DFT results

formula  space group  functional  remark  result
SnMg7  P-6m2, #187  r2SCAN  -  ρ_calc 2.66 g/cm^3; signed distance to the hull of all other phases (positive above) 54 meV/atom; cohesive energy of the solid 1.95 eV per atom; D(EF) 0.43 per eV per atom
GaNiDy  Pnma, #62  r2SCAN  -  ρ_calc 9.16 g/cm^3; signed distance to the hull of all other phases (positive above) -36 meV/atom; D(EF) 0.57 per eV per atom
CaCuO2  P4/mmm  r2SCAN+U  -  ρ_calc 4.82 g/cm^3
Al0.68Hf0.19Si0.13O1.66 glass  -  r2SCAN+rVV10  a learned potential made the glass  density d 4.39 g/cm^3
InAsSe  Pnma, #62  vdW-DF-cx  -  ρ_calc 5.76 g/cm^3; signed distance to the hull of all other phases (positive above) 45 meV/atom
Al2MnSi  P42/mnm, #136  r2SCAN  -  ρ_calc 3.76 g/cm^3; signed distance to the hull of all other phases (positive above) 86 meV/atom; cohesive energy of the solid 3.93 eV per atom
Zn3MgTe4  I-42m, #121  r2SCAN  -  ρ_calc 5.08 g/cm^3; signed distance to the hull of all other phases (positive above) 13 meV/atom; cohesive energy of the solid 2.58 eV per atom
In3O  I4/mmm, #139  r2SCAN  -  ρ_calc 6.63 g/cm^3; cohesive energy of the solid 3.26 eV per atom; D(EF) 0.26 per eV per atom
Nb3TaLi4O12  R3, #146  r2SCAN  -  ρ_calc 5.34 g/cm^3; signed distance to the hull of all other phases (positive above) 1 meV/atom; cohesive energy of the solid 6.22 eV per atom
Sr2TiRuO6  I4/m  r2SCAN  -  ρ_calc 5.82 g/cm^3
Fe5ZrGe  P63/mmc, #194  r2SCAN  -  ρ_calc 7.62 g/cm^3; signed distance to the hull of all other phases (positive above) 208 meV/atom; cohesive energy of the solid 4.76 eV per atom; D(EF) 0.45 per eV per atom
glassy Fe0.64Ni0.21B0.15  -  r2SCAN  a learned potential made the glass  density d 7.67 g/cm^3